DFT results

Q: What does SCAN give for AlB2-type zirconium boride [P6/mmm, No. 191]?
A: The conventional cell volume (3 atoms) is 30.75 Å³.